DFT results

sodium cadmium iridium oxide (Na2CdIrO4) (C2/m) by DFT (r2SCAN) -> unit cell volume 190.1 Å³, number of formula units Z 2
Na2AuBi (Cmcm) by DFT (PBE) -> cell volume V 441.6 Å³, number of formula units Z 4